r2SCAN run on Lu3TaO7 (space group C2221) finished: density = 9.68 g/cm³, energy above competing phases = 14 meV/atom, cohesive energy = 7.37 eV/atom